Zr2Cu2Al3 (#63); r²SCAN; reflectance (450 nm) 47 %; reflectance (550 nm) 48 %; reflectance (633 nm) 53 %; reflectance (650 nm) 55 %
Pd5Te (C2/m); r²SCAN; interband ε2 (0.5 eV) 89; interband ε2 (0.75 eV) 62; interband ε2 (1 eV) 45; interband ε2 (1.25 eV) 34; interband ε2 (1.5 eV) 27; interband ε2 (2 eV) 18
Ti2ZnAl3 (#65); r²SCAN; nearest neighbours (Al–Al) 2.73 Å; nearest neighbours (Ti–Zn) 2.74 Å; nearest neighbours (Ti–Al) 2.75 Å
amorphous SiN1.333, F substitutional on N (FN), site-averaged, E_F − E_VBM = 0, reservoirs: F2 molecules and N2 molecules; HSE06 (remark: this method failed its lab check in oxides; a learned potential made the glass; a lower structure may be missing); formation energy (charge +2) -2.81 eV; formation energy (charge 0) -0.61 eV
Au3Cu7 (#12), uniaxial strain ∥ [100]: +2.4%, transverse dimensions constant; MACE-MPA-0 (machine-learned potential); energy relative to the unstrained cell 4.504 meV/atom; uniaxial stress, positive in tension 4.137 GPa
PrSmO2Cl2 (P4mm); r²SCAN (remark: 4f levels left out); theoretical band gap 5.20 eV
weberite-type Gd3TaO7 (#20); r²SCAN; magnetic moment 0.00 μB per atom
Co2PdGe2 (#127); r²SCAN; unscreened plasma energy of free electrons 3.43 eV; least unscreened plasma energy over polarisations 3.02 eV; lowest plasmon 14.55 eV; sunlight absorbed by an opaque piece 49 %; daylight through a 10 nm film 33 %; width of hyperbolic range 0.00 eV
Ti4In (#71); r²SCAN; elastic constant (C44) 91.7 GPa; elastic constant (C55) 11.4 GPa; elastic constant (C66) 94.0 GPa
K2BeGeTe4 (I-4); PBEsol; lowest optical phonon at the zone centre (negative if imaginary) 33.68 cm⁻¹; mean electronic relative permittivity 7.902; long-wavelength refractive index (mean over directions) 2.811
Cu2CdSiTeS3 (Cm), electrons; HSE06+SOC; highest power factor over relaxation time (300 K) 2.7 ×10¹⁰ W/(m K² s); highest power factor over relaxation time (600 K) 10 ×10¹⁰ W/(m K² s); highest power factor over relaxation time (900 K) 21 ×10¹⁰ W/(m K² s)
Fe9V3O16 (P1); r2SCAN+U (remark: the magnetic order is undecided); largest atomic moment 3.71 μB; magnetisation 0.81 T; lead of parallel spins over the best other order -88.4 meV per magnetic atom
Rb2RaCd2O4 (#12); r²SCAN; field gradient Vzz (Cd) -22.6 ×10²¹ V/m²; field gradient's asymmetry (Cd) 0.33
BaMn2Ge2 (#139), (103)-oriented surface; r²SCAN; work function 3.38 eV
Hf6NO (#147), under biaxial strain of +2% in the (0001) plane; r²SCAN; theoretical band gap 0.00 eV
ScFeRu2C (#123); r²SCAN; electrons per atom (filled shells, Sc 3d) 1.8; band centre from the Fermi level (filled shells, Sc 3d) -2.50 eV; electrons per atom (filled shells, Fe 3d) 6.5; band centre from the Fermi level (filled shells, Fe 3d) -3.15 eV; electrons per atom (filled shells, Ru 4d) 7.2; band centre from the Fermi level (filled shells, Ru 4d) -2.62 eV
C (#227), interstitial H paired with Mg at a substitutional site (H_i–Mg_C); HSE06; transition level above valence band (+1/0) 1.19 eV; transition level below conduction band (+1/0) 4.11 eV; transition level above valence band (0/-1) 2.01 eV; transition level below conduction band (0/-1) 3.30 eV
BaPtAl (#62); r²SCAN; states at Fermi level with spin-orbit coupling 0.61 per eV per atom
In2Se2S (#12), Se antisite on the In site (SeIn), Wyckoff 4i, x = 0.12, y = 0, z = 0.44, growth conditions giving the defect its lowest formation energy; r2SCAN+rVV10 with HSE06 band edges (remark: The perfect crystal gains by a distortion that a defect or a carrier set off in another calculation, so it is probably unstable at 0 K, and these numbers are for the undistorted form); formation energy with Fermi level at valence band top (charge +1) -0.02 eV; formation energy with Fermi level at valence band top (charge 0) 0.96 eV; formation energy with Fermi level at valence band top (charge -1) 2.13 eV
Cd2HfO4 (#12); PBEsol; lowest optical phonon at the zone centre (negative if imaginary) 52.51 cm⁻¹
Pt2Cu3Au3 (Immm); r²SCAN; bulk modulus 179 GPa
Mn (R-3m), at 15 GPa; CHGNet 0.3.0 (machine-learned potential) (remark: without LO-TO splitting); highest zone-center phonon 230 cm⁻¹
Ti3NbO8 (#10); r2SCAN+U; elastic constant (C44) 109 GPa; elastic constant (C55) 211 GPa; elastic constant (C66) 115 GPa; elastic constant (C15) -0.1 GPa; elastic constant (C25) -25.5 GPa; elastic constant (C35) 3.9 GPa
Si3As4 (#215), electron transport; HSE06+SOC; highest power factor over relaxation time (300 K) 7.3 ×10¹⁰ W/(m K² s); highest power factor over relaxation time (600 K) 21 ×10¹⁰ W/(m K² s); highest power factor over relaxation time (900 K) 39 ×10¹⁰ W/(m K² s)